According to PET-MAD-S 1.6+D3(BJ) (machine-learned potential), LiAsH6 (R-3, #148) has a frequency of the lowest Γ-point optical mode (negative values denote imaginary frequencies) of 258.4 cm-1.

According to MACE-MPA-0 (machine-learned potential), LaLuTi2O6 (P4/mmm) has a frequency of the lowest Γ-point optical mode (negative values denote imaginary frequencies) of -229.6 cm-1.

According to PET-OMAD-S (machine-learned potential), YAg2Sn (Fm-3m, #225) has a frequency of the lowest Γ-point optical mode (negative values denote imaginary frequencies) of 95.63 cm-1.

According to PET-OMAD-S (machine-learned potential), BaSi (Cmcm, #63) has a frequency of the lowest Γ-point optical mode (negative values denote imaginary frequencies) of 62.71 cm-1.

At the PET-OMat-S (machine-learned potential) level, TiWRuC (P63mc, #186) shows a frequency of the lowest Γ-point optical mode (negative values denote imaginary frequencies) of 45.88 cm-1.

At the DFT-PBEsol level, Mg3Sb2 (P-3m1, #164) (uniaxial strain ∥ [11-20]: -1%) shows a frequency of the lowest Γ-point optical mode (negative values denote imaginary frequencies) of 75.30 cm-1.

According to PET-OMat-S (machine-learned potential), TaRu3N4 (P-3m1) has a frequency of the lowest Γ-point optical mode (negative values denote imaginary frequencies) of -170.4 cm-1.

At the MACE-MPA-0 (machine-learned potential) level, La2Ti2O7 pyrochlore (-1% (001) biaxial strain) shows a frequency of the lowest Γ-point optical mode (negative values denote imaginary frequencies) of -140.2 cm-1.

At the DFT-PBEsol level, RbKSn2O3 (R-3m) (-1% biaxial strain in the (0001) plane) shows a frequency of the lowest Γ-point optical mode (negative values denote imaginary frequencies) of -65.22 cm-1.

According to DFT-r2SCAN, Ti2CuAl (P4/mmm) has a frequency of the lowest Γ-point optical mode (negative values denote imaginary frequencies) of 158.0 cm-1.

According to WC, AlB2P2As (I-4m2, #119) has a frequency of the lowest Γ-point optical mode (negative values denote imaginary frequencies) of 143.3 cm-1.

According to DFT-PBEsol, hcp Cd has a frequency of the lowest Γ-point optical mode (negative values denote imaginary frequencies) of 36.88 cm-1.

At the DFT-PBEsol level, HgF2 (Fm-3m) (at 1.5 GPa) shows a frequency of the lowest Γ-point optical mode (negative values denote imaginary frequencies) of 202.3 cm-1.

According to DFT-PBE, hexagonal WC (P-6m2, #187) (+2.25% (10-10) biaxial strain) has a frequency of the lowest Γ-point optical mode (negative values denote imaginary frequencies) of 499.8 cm-1.

In the lab, unstrained ZnO (P63mc) shows a thermal conductivity of 0.6 W/(cm K) and a thermal conductivity of 54 W/(m K) (single crystal, along c, 300 K). In the lab, unstrained ZnO (wurtzite, P63mc) shows a thermal conductivity of 60 W/(m K) (in the basal plane). At the DFT-PBEsol level, wurtzite ZnO (P63mc) (+3.6% biaxial strain in the (0001) plane) shows a frequency of the lowest Γ-point optical mode (negative values denote imaginary frequencies) of 95.38 cm-1, a κ_l,avg (300 K) of 40.23 W m⁻¹ K⁻¹, a κ_L (⊥ c, 300 K) of 40.58 W m⁻¹ K⁻¹, a c-axis component of the lattice thermal conductivity tensor at 300 K of 39.55 W m⁻¹ K⁻¹ and a directionally averaged lattice thermal conductivity at 300 K without isotope scattering of 43.23 W m⁻¹ K⁻¹.

At the DFT-PBEsol level, CdP2O6 (P-31m) shows a frequency of the lowest Γ-point optical mode (negative values denote imaginary frequencies) of 143.9 cm-1, a κ_l,avg (300 K) of 17.55 W m⁻¹ K⁻¹, a κ_L (⊥ c, 300 K) of 22.73 W m⁻¹ K⁻¹, a c-axis component of the lattice thermal conductivity tensor at 300 K of 7.188 W m⁻¹ K⁻¹ and a directionally averaged lattice thermal conductivity at 300 K without isotope scattering of 17.86 W m⁻¹ K⁻¹.